Simulation summary

formula	space group	theory	volume of the unit cell [Å³]	number of atoms in the cell
zinc-blende SrO	F-43m	r2SCAN	174.2	8